[GGA-PBE] fluorite-type PtGa2 in Fm-3m: near-Fermi-level density of states (DOS, window half-width ≈ 0.2 eV) = 0.428 states/eV per atom, average band velocity magnitude at EF = 9.594 10⁵ m/s